Simulation summary

formula & symmetry & case & functional & remark & result \\
\hline
TiMo$_2$TaSi$_4$ & Pmm2 & +1.5% uniaxial strain along [010] & PET-OMAD-S (machine-learned potential) & - & lowest optical phonon at the zone centre (negative if imaginary) 94.55 cm⁻¹ \\
Co$_2$N & Pnnm & +1.8% shear strain between [010] and [100] & HISS & doubtful: it relaxed to a cell whose proportions differ from the given one's by over 8% & lowest optical phonon at the zone centre (negative if imaginary) -784.1 cm⁻¹ \\
Sn2Se3 & R-3m & - & optB88-vdW & - & lowest optical phonon at the zone centre (negative if imaginary) 44.31 cm⁻¹ \\
wurtzite InSb & P6$_3$mc & +3.6% shear strain between [1-100] and [0001] & rev-vdW-DF2 & - & lowest optical phonon at the zone centre (negative if imaginary) 26.30 cm⁻¹ \\
ordered BaZn$_{0.75}$Hg$_{0.25}$As & P1 & on the lattice of Ca4Zn3HgAs4 & PBEsol & - & lowest optical phonon at the zone centre (negative if imaginary) 38.15 cm⁻¹ \\
BaAgCrTe$_3$ & P2$_1$/m & spins ferromagnetic & PBEsol & - & lowest optical phonon at the zone centre (negative if imaginary) 38.35 cm⁻¹ \\
YTi2N3 & I4/mmm & at 3 GPa & r²SCAN & - & lowest optical phonon at the zone centre (negative if imaginary) 194.2 cm⁻¹ \\
KLuO$_2$ & P6$_3$/mmc & on the lattice of KYO2 & LDA & - & lowest optical phonon at the zone centre (negative if imaginary) 40.26 cm⁻¹; mean electronic relative permittivity 3.767; long-wavelength refractive index (mean over directions) 1.941; birefringence (extraordinary less ordinary index) -0.170 \\
1T-NbTe2 & P-3m1 & at 2 GPa & BEEF-vdW & - & lowest optical phonon at the zone centre (negative if imaginary) 107.7 cm⁻¹ \\
YNi$_4$Si & Cmmm & - & MACE-MPA-0 (machine-learned potential) & - & lowest optical phonon at the zone centre (negative if imaginary) 96.25 cm⁻¹ \\
NaAgTlPO$_4$ & I$\bar{4}$ & - & MACE-MPA-0 (machine-learned potential) & - & lowest optical phonon at the zone centre (negative if imaginary) 37.18 cm⁻¹ \\
SrCuAs & P6$_3$/mmc & - & r²SCAN & - & lowest optical phonon at the zone centre (negative if imaginary) 80.38 cm⁻¹ \\
La$_2$NiN$_2$ & I4/mmm & - & PBEsol & - & lowest optical phonon at the zone centre (negative if imaginary) 108.9 cm⁻¹ \\
Ta4Cr3 & I4/mmm & on the lattice of Ta4Mo3 & PBEsol & - & lowest optical phonon at the zone centre (negative if imaginary) 30.14 cm⁻¹ \\
In$_4$Al$_2$AsBi$_5$ & P3m1 & - & r²SCAN & - & lowest optical phonon at the zone centre (negative if imaginary) 19.24 cm⁻¹ \\
Zr$_4$Fe$_2$Pd$_2$Bi$_3$Sb & C2 & - & HSE06 & - & lowest optical phonon at the zone centre (negative if imaginary) 74.87 cm⁻¹ \\
Rb2MnI5Br & I4mm & - & SevenNet-l3i5 (machine-learned potential) & - & lowest optical phonon at the zone centre (negative if imaginary) 13.99 cm⁻¹ \\
Li$_2$ZnCl$_2$Br$_2$ & Cmmm & - & HSE06 & - & lowest optical phonon at the zone centre (negative if imaginary) 64.41 cm⁻¹ \\
WCo & Pmma & - & HSE06 & - & lowest optical phonon at the zone centre (negative if imaginary) 58.44 cm⁻¹ \\
TiMnPt$_2$ & I4/mmm & - & SevenNet-l3i5 (machine-learned potential) & - & lowest optical phonon at the zone centre (negative if imaginary) 79.90 cm⁻¹ \\
SnB$_2$TiO$_6$ & R$\bar{3}$ & -1.6% biaxial strain in the (11-20) plane & PBEsol & - & lowest optical phonon at the zone centre (negative if imaginary) 57.70 cm⁻¹; mean electronic relative permittivity 6.075; long-wavelength refractive index (mean over directions) 2.465 \\
La2AlSi2 & Immm & - & PBEsol & - & lowest optical phonon at the zone centre (negative if imaginary) 92.72 cm⁻¹ \\
Sn$_3$S$_2$Se$_4$ & P3m1 & +0.5% uniaxial strain along [0001] & rVV10 & - & lowest optical phonon at the zone centre (negative if imaginary) 20.77 cm⁻¹ \\
ordered AlI$_{0.5}$Cl$_{0.5}$Br$_2$ & P1 & - & rVV10 & doubtful: it relaxed to a cell whose proportions differ from the given one's by over 8% & lowest optical phonon at the zone centre (negative if imaginary) 59.84 cm⁻¹ \\